First-principles data

Compound	Symmetry	Functional	Remark	Result
CsAlAs2	P42/mnm	r2SCAN+rVV10	-	total magnetic moment 0.00 μB per formula unit
CuSbTeSe	Pnma, #62	hybrid DFT (HSE06)	-	magnetic moment 0.00 μB/formula unit
LaTi2BiO6	Pmm2	DFT (LDA)	-	total magnetic moment 0.00 μB per formula unit
Ca9MnO8(AsO4)2	R-3m, #166	r2SCAN+U+rVV10	the magnetic order is undecided	total spin moment 3.00 μB per formula unit
CaAl2Se4	Fd-3m, #227	DFT (r2SCAN)	-	magnetic moment 0.00 μB per formula unit
Ni4GeSi3	Pm	DFT (r2SCAN)	-	total magnetic moment 0.00 μB per formula unit
FeGeSi30	P1, #1	DFT (r2SCAN)	-	net moment 0.00 μB per formula unit
post-perovskite CaPtO3	-	DFT (r2SCAN)	-	magnetic moment per formula unit 0.00 μB
FeSbSe	Pmn21, #31	DFT (r2SCAN)	-	total magnetic moment 0.00 μB/formula unit
trirutile nickel(II) antimonate	-	r2SCAN+U+rVV10	-	net moment 0.00 μB per formula unit
Na3TaI2F6	P-1, #2	r2SCAN+rVV10	-	magnetic moment 0.00 μB per formula unit
La2RuAlO6	P4/mmm	DFT (PBE)	another spin order may be lower	total magnetic moment per formula unit 0.77 μB
Zn3MoO6	R3, #146	DFT (r2SCAN)	-	magnetic moment per formula unit 0.00 μB
Ni3CuAl2	P-3m1, #164	DFT (PBE)	-	magnetic moment 0.00 μB per formula unit
Cu2NiSnSe4	P1	DFT (r2SCAN)	-	net magnetic moment 0.00 μB/formula unit
Cr8Fe15C6	Fm-3m	DFT (PBE)	another spin order may be lower	total magnetic moment 25.43 μB/formula unit